Simulation summary

| Crystal | Space group | Case | expt. | Method | Remark | Result |
|---|---|---|---|---|---|---|
| Ba2CuTaO6 | Fm-3m | - | - | r²SCAN+U | - | magnetic moment per atom 0.00 μ_B/atom |
| trigonal AgCaScF<sub>6</sub> | P3 | - | - | PET-MAD-S 1.6 (machine-learned potential) | - | lowest zone-centre optic mode frequency (negative when imaginary) 32.64 cm⁻¹ |
| monoclinic CoTiI<sub>6</sub> | C2/m | - | - | r²SCAN+U+rVV10 | - | formation energy -0.55 eV atom⁻¹ |
| Ta<sub>2</sub>V<sub>0.5</sub>Co<sub>0.5</sub>O<sub>6</sub> | P4<sub>2</sub>/mnm | random solid solution | - | r²SCAN+U | - | mixing enthalpy 0.1 meV per atom; regular-solution interaction parameter 0.004 eV per shared site; net magnetic spin moment μ<sub>spin</sub> 0.00 μ_B/atom; ρ<sub>calc</sub> 8.20 g/cm3; unit-cell volume increase over the Vegard value 0.0 % |
| orthorhombic K<sub>2</sub>CdF<sub>4</sub> | Pbam | - | - | DFT (r2SCAN) | - | K-site V<sub>zz</sub> -1.95 ×10²¹ V/m²; potassium electric field gradient (EFG) asymmetry parameter 0.47; K quadrupolar coupling magnitude 2.84 MHz; position of the highest-frequency peak in the potassium NQR spectrum 1.47 MHz; Cd-site V<sub>zz</sub> 8.44 ×10²¹ V/m²; cadmium electric field gradient (EFG) asymmetry parameter 0.79 |
| NaGaAs | C2/m | (001) surface, 7.1 Å film | - | HISS | - | computed direct band gap 1.602 eV |
| rhombohedral ordered Ba<sub>0.6</sub>Sr<sub>0.4</sub> | R-3m | - | - | DFT (r2SCAN) | metallic, and in good metals electrons carry most of the heat | bulk/shear modulus ratio 2.20; v<sub>l</sub> 2.22 km s⁻¹; shear-wave speed c<sub>s</sub> 1.18 km s⁻¹; mean sound speed 1.32 km s⁻¹; Debye characteristic temperature 98 K; κ<sub>min</sub> 0.16 W m⁻¹ K⁻¹ |
| alpha-quartz silica | P3<sub>2</sub>21 | +1% axial strain in the [0001] direction | unstrained SiO2 (low quartz, P3121): thermal conductivity = 6.5 W/(m K) (single crystal, in the basal plane, 298 K); unstrained SiO2 (quartz, P3121): thermal conductivity = 7.69 W/(m K), thermal conductivity = 11.1 W/(m K) (single crystal, along c, 311 K, natural mineral) | DFT-PBEsol | - | lowest zone-centre optic mode frequency (negative when imaginary) 118.3 cm⁻¹; Tr(κ<sub>L</sub>)/3 at 300 K 4.750 W m⁻¹ K⁻¹; κ<sub>L</sub> (⊥ c, 300 K) 3.785 W m⁻¹ K⁻¹; lattice thermal conductivity parallel to c (300 K) 6.680 W m⁻¹ K⁻¹; mean κ<sub>lat</sub> of the monoisotopic crystal at T = 300 K 4.759 W m⁻¹ K⁻¹ |